Calculated properties

Ca2WN3 [P-1, no. 2]; r²SCAN; lattice vibrational entropy at 50 K 10.2 J/(mol K); lattice vibrational entropy at 100 K 37.2 J/(mol K); lattice vibrational entropy at 200 K 92.4 J/(mol K); lattice vibrational entropy at 298 K 135.6 J/(mol K); lattice vibrational entropy at 600 K 226.8 J/(mol K); lattice vibrational entropy at 1000 K 299.4 J/(mol K)